First-principles data

Hf4CoRh3 in #139
functional: DFT-r2SCAN
energy above the convex hull: 55 meV per atom
E_coh per atom: 6.57 eV atom⁻¹
DOS at the Fermi level: 0.72 per eV per atom
band value of the electronic specific heat coefficient: 13.60 mJ/(mol K²)
calculated density: 13.23 g cm⁻³
DFT+SOC formation energy: -0.766 eV atom⁻¹

AgZnGa4 in #13
functional: DFT-r2SCAN
energy above the convex hull: 114 meV per atom
E_coh per atom: 2.52 eV atom⁻¹
DOS at the Fermi level: 0.32 per eV per atom
band value of the electronic specific heat coefficient: 4.50 mJ/(mol K²)
calculated density: 7.22 g cm⁻³

Tl2Mn2CrS6 in #12
functional: DFT-r2SCAN
energy above the convex hull: 5 meV per atom
E_coh per atom: 3.69 eV atom⁻¹
DOS at the Fermi level: 0.36 per eV per atom
band value of the electronic specific heat coefficient: 9.3 mJ/(mol K²)
calculated density: 5.29 g cm⁻³
DFT+SOC formation energy: -0.767 eV atom⁻¹

Sr4SbAsN in #63
functional: r2SCAN+rVV10
energy above the convex hull: 99 meV per atom
E_coh per atom: 3.75 eV atom⁻¹
DOS at the Fermi level: 0.49 per eV per atom
band value of the electronic specific heat coefficient: 8.12 mJ/(mol K²)
calculated density: 4.53 g cm⁻³
DFT+SOC formation energy: -1.121 eV atom⁻¹

Zr2RhAs in #11
functional: DFT-r2SCAN
energy above the convex hull: 65 meV per atom
E_coh per atom: 5.96 eV atom⁻¹
DOS at the Fermi level: 0.71 per eV per atom
band value of the electronic specific heat coefficient: 6.68 mJ/(mol K²)
calculated density: 7.93 g cm⁻³

Ba2PtSn in #11
functional: DFT-r2SCAN
energy above the convex hull: 54 meV per atom
E_coh per atom: 4.07 eV atom⁻¹
DOS at the Fermi level: 0.10 per eV per atom
band value of the electronic specific heat coefficient: 0.88 mJ/(mol K²)
calculated density: 6.89 g cm⁻³
DFT+SOC formation energy: -0.793 eV atom⁻¹

Ti2PtGa in #123
functional: DFT-r2SCAN
energy above the convex hull: 109 meV per atom
E_coh per atom: 5.15 eV atom⁻¹
DOS at the Fermi level: 0.73 per eV per atom
band value of the electronic specific heat coefficient: 6.88 mJ/(mol K²)
calculated density: 9.47 g cm⁻³
DFT+SOC formation energy: -0.669 eV atom⁻¹

La2MgGa in Cmcm
functional: DFT-r2SCAN
energy above the convex hull: 0.0 meV per atom
E_coh per atom: 3.53 eV atom⁻¹
DOS at the Fermi level: 0.74 per eV per atom
band value of the electronic specific heat coefficient: 6.96 mJ/(mol K²)
calculated density: 5.52 g cm⁻³

La3Zn4Ga2 in C2/m
functional: DFT-r2SCAN
energy above the convex hull: 28 meV per atom
E_coh per atom: 3.12 eV atom⁻¹
DOS at the Fermi level: 0.59 per eV per atom
band value of the electronic specific heat coefficient: 12.42 mJ/(mol K²)
calculated density: 6.48 g cm⁻³

CoMn5S8 in #216
functional: DFT-r2SCAN
energy above the convex hull: 23 meV per atom
E_coh per atom: 4.06 eV atom⁻¹
DOS at the Fermi level: 0.39 per eV per atom
band value of the electronic specific heat coefficient: 12.9 mJ/(mol K²)
calculated density: 3.89 g cm⁻³

Hf3Nb2Ir3 in #193
functional: DFT-r2SCAN
energy above the convex hull: 13 meV per atom
E_coh per atom: 7.46 eV atom⁻¹
DOS at the Fermi level: 0.84 per eV per atom
band value of the electronic specific heat coefficient: 15.84 mJ/(mol K²)
calculated density: 14.92 g cm⁻³
DFT+SOC formation energy: -0.805 eV atom⁻¹

Mg2InGa9 in #123
functional: DFT-r2SCAN
energy above the convex hull: 104 meV per atom
E_coh per atom: 2.59 eV atom⁻¹
DOS at the Fermi level: 0.34 per eV per atom
band value of the electronic specific heat coefficient: 9.6 mJ/(mol K²)
calculated density: 5.88 g cm⁻³

Zr3TiN in #12
functional: DFT-r2SCAN
energy above the convex hull: 76 meV per atom
E_coh per atom: 6.09 eV atom⁻¹
DOS at the Fermi level: 0.72 per eV per atom
band value of the electronic specific heat coefficient: 8.50 mJ/(mol K²)
calculated density: 6.04 g cm⁻³

Rh2HfGa in #225
functional: DFT-r2SCAN
energy above the convex hull: 39 meV per atom
E_coh per atom: 5.96 eV atom⁻¹
DOS at the Fermi level: 0.69 per eV per atom
band value of the electronic specific heat coefficient: 6.56 mJ/(mol K²)
calculated density: 12.3 g cm⁻³
DFT+SOC formation energy: -0.943 eV atom⁻¹

MgAg2Au2Ga in #26
functional: DFT-r2SCAN
energy above the convex hull: 55 meV per atom
E_coh per atom: 3.09 eV atom⁻¹
DOS at the Fermi level: 0.27 per eV per atom
band value of the electronic specific heat coefficient: 3.90 mJ/(mol K²)
calculated density: 11.08 g cm⁻³
DFT+SOC formation energy: -0.243 eV atom⁻¹

TiRhZn in P4mm
functional: DFT-r2SCAN
energy above the convex hull: 83 meV per atom
E_coh per atom: 4.45 eV atom⁻¹
DOS at the Fermi level: 0.28 per eV per atom
band value of the electronic specific heat coefficient: 1.95 mJ/(mol K²)
calculated density: 8.22 g cm⁻³

Sc2HfNiIr2Al3 in #38
functional: DFT-r2SCAN
energy above the convex hull: 60 meV per atom
E_coh per atom: 5.79 eV atom⁻¹
DOS at the Fermi level: 0.60 per eV per atom
band value of the electronic specific heat coefficient: 12.60 mJ/(mol K²)
calculated density: 8.86 g cm⁻³
DFT+SOC formation energy: -0.883 eV atom⁻¹

Sc2Ir5GeB2 in #127
functional: DFT-r2SCAN
energy above the convex hull: 0.0 meV per atom
E_coh per atom: 6.84 eV atom⁻¹
DOS at the Fermi level: 0.24 per eV per atom
band value of the electronic specific heat coefficient: 5.7 mJ/(mol K²)
calculated density: 14.2 g cm⁻³
DFT+SOC formation energy: -0.820 eV atom⁻¹

BaPd2In2 in #139
functional: DFT-r2SCAN
energy above the convex hull: 33 meV per atom
E_coh per atom: 3.67 eV atom⁻¹
DOS at the Fermi level: 0.47 per eV per atom
band value of the electronic specific heat coefficient: 5.55 mJ/(mol K²)
calculated density: 7.76 g cm⁻³

Ba8PtP2 in #12
functional: DFT-r2SCAN
energy above the convex hull: 69 meV per atom
E_coh per atom: 3.32 eV atom⁻¹
DOS at the Fermi level: 0.47 per eV per atom
band value of the electronic specific heat coefficient: 12.1 mJ/(mol K²)
calculated density: 4.34 g cm⁻³
DFT+SOC formation energy: -0.695 eV atom⁻¹

Ca2Co2Ga3 in #12
functional: DFT-r2SCAN
energy above the convex hull: 122 meV per atom
E_coh per atom: 3.45 eV atom⁻¹
DOS at the Fermi level: 0.47 per eV per atom
band value of the electronic specific heat coefficient: 7.70 mJ/(mol K²)
calculated density: 5.24 g cm⁻³

PrTiGe in #129
functional: DFT-r2SCAN
energy above the convex hull: 5 meV per atom
DOS at the Fermi level: 0.50 per eV per atom
band value of the electronic specific heat coefficient: 3.54 mJ/(mol K²)
calculated density: 6.25 g cm⁻³
net magnetisation without the 4f contribution: 0.00 μB per formula unit

LaSnGe2 in P4/mmm
functional: DFT-r2SCAN
energy above the convex hull: 138 meV per atom
E_coh per atom: 4.17 eV atom⁻¹
DOS at the Fermi level: 0.55 per eV per atom
band value of the electronic specific heat coefficient: 5.24 mJ/(mol K²)
calculated density: 7.03 g cm⁻³
DFT+SOC formation energy: -0.435 eV atom⁻¹

Pt9AgIn2 in P4/mmm
functional: DFT-r2SCAN
energy above the convex hull: 31 meV per atom
E_coh per atom: 5.17 eV atom⁻¹
DOS at the Fermi level: 1.00 per eV per atom
band value of the electronic specific heat coefficient: 28.4 mJ/(mol K²)
calculated density: 18.09 g cm⁻³
DFT+SOC formation energy: -0.245 eV atom⁻¹

Mn2Rh6B in Fm-3m
functional: DFT-r2SCAN
energy above the convex hull: 13 meV per atom
E_coh per atom: 5.35 eV atom⁻¹
DOS at the Fermi level: 0.72 per eV per atom
band value of the electronic specific heat coefficient: 15.21 mJ/(mol K²)
calculated density: 10.18 g cm⁻³

Cr2Co5Ir in #38
functional: DFT-r2SCAN
energy above the convex hull: 111 meV per atom
E_coh per atom: 4.67 eV atom⁻¹
DOS at the Fermi level: 0.57 per eV per atom
band value of the electronic specific heat coefficient: 10.72 mJ/(mol K²)
calculated density: 10.49 g cm⁻³
DFT+SOC formation energy: 0.047 eV atom⁻¹

CaC in #123
functional: DFT-r2SCAN
energy above the convex hull: 130 meV per atom
E_coh per atom: 4.95 eV atom⁻¹
DOS at the Fermi level: 0.39 per eV per atom
band value of the electronic specific heat coefficient: 1.84 mJ/(mol K²)
calculated density: 2.00 g cm⁻³

La3RhCu in #14
functional: DFT-r2SCAN
energy above the convex hull: 34 meV per atom
E_coh per atom: 4.63 eV atom⁻¹
DOS at the Fermi level: 0.82 per eV per atom
band value of the electronic specific heat coefficient: 9.70 mJ/(mol K²)
calculated density: 6.93 g cm⁻³

TaAlB in #63
functional: DFT-r2SCAN
energy above the convex hull: 58 meV per atom
E_coh per atom: 6.46 eV atom⁻¹
DOS at the Fermi level: 0.32 per eV per atom
band value of the electronic specific heat coefficient: 2.28 mJ/(mol K²)
calculated density: 9.73 g cm⁻³
DFT+SOC formation energy: -0.551 eV atom⁻¹

BaMg3Rh2 in #63
functional: DFT-r2SCAN
energy above the convex hull: 76 meV per atom
E_coh per atom: 3.32 eV atom⁻¹
DOS at the Fermi level: 0.35 per eV per atom
band value of the electronic specific heat coefficient: 4.86 mJ/(mol K²)
calculated density: 5.26 g cm⁻³

LiYPd2Ge2 in P-3m1
functional: DFT-r2SCAN
energy above the convex hull: 12 meV per atom
E_coh per atom: 4.40 eV atom⁻¹
DOS at the Fermi level: 0.44 per eV per atom
band value of the electronic specific heat coefficient: 6.24 mJ/(mol K²)
calculated density: 7.26 g cm⁻³

PdAu5Bi4 in I4
functional: DFT-r2SCAN
energy above the convex hull: 47 meV per atom
E_coh per atom: 3.06 eV atom⁻¹
DOS at the Fermi level: 0.43 per eV per atom
band value of the electronic specific heat coefficient: 10.1 mJ/(mol K²)
calculated density: 13.97 g cm⁻³
DFT+SOC formation energy: 0.020 eV atom⁻¹